Computed values

Crystal; Space group; Method; Electric field gradient (EFG) Vzz at strontium nuclei [×10²¹ V/m²]; Sr-site field-gradient asymmetry parameter; Absolute value of the nuclear quadrupole coupling constant of strontium [MHz]; Highest Sr NQR frequency [MHz]
Co₃La₂SrO₉; P1̄, triclinic; r2SCAN+U; 3.39; 0.44; 25.0; 4.09